Task: estimate the PBEsol+DMFT result for Ni7Cu2 [#12].
Answer: largest lasting moment of a d shell in the paramagnet 0.315 μB, largest instantaneous moment of a d shell 1.027 μB and mass enhancement of the quasiparticles 2.253

Q: What does hybrid DFT (HSE06) give for Ca2LaMoO6 [P21/c]?
A: The calculated band gap is 1.33 eV.